Computed values

Calculations on trigonal SrAlGeH (P3m1) with GGA-PBE yield a volume of 19.7 Å³ per atom. With r²SCAN, we obtain for Rb2LiYSb2 (P-4m2) a net magnetic moment of 0.00 μB per atom. With DFT-LDA, we obtain for zinc-blende Si0.5Ge0.5 (F-43m) a highest zone-centre vibration of the computed cell of 417.3 cm⁻¹ and an energy of mixing from Ge and Si in the Fd-3m structure of 20.04 meV/atom. With r2SCAN+rVV10, we obtain for orthorhombic Sr(ClO2)2 (Ccce) a lowest optical vibration at Γ of 94 cm⁻¹ and a highest vibration at Γ, with the longitudinal shift of 889 cm⁻¹. With SCAN, we obtain for hexagonal NbCu (P63/mmc) (remark: doubtful) a density of states within about 0.2 eV of the Fermi level of 0.471 states/eV per atom and a mean Fermi velocity of 2.945 10⁵ m/s. With r2SCAN+U, we obtain for monoclinic FePd2O6 (P2) (remark: the magnetic order is undecided) a net magnetic moment of 0.11 μB per atom. With WC, we obtain for trigonal WAlC2 (P3m1) a volume of 12.5 Å³ per atom. Calculations on rock-salt LaTe (Fm-3m) with GGA-PBE (remark: without LO-TO splitting) yield a highest zone-center phonon frequency of 144 cm⁻¹.